{"formula": "BaNi2(PO4)2", "sg": "R-3", "case": "(0001) surface, ending in half a plane of Ba over O", "xc": "r2SCAN+U", "energy separation of unfilled surface states below the conduction-band bottom [eV]": 0.11, "isotropic surface stress f (tensile positive) [N/m]": -0.3}